Crystal & Space group & Case & Theory & Result \\
\hline
monoclinic C10H20F2N2O2Si2 & P21/c, #14 & - & r2SCAN+rVV10 & mh at 7° to [001] 3.9 m₀; hole effective mass at 7° from the normal to the bc plane 6.3 m₀; hole effective mass along the b axis 6.7 m₀ \\
monoclinic potassium silver sulfide K2Ag4S3 & C2/m, #12 & silver self-interstitial, defect formation energy minimized over growth conditions & r2SCAN with HSE06 band edges & formation energy with the Fermi level at midgap 0.76 eV \\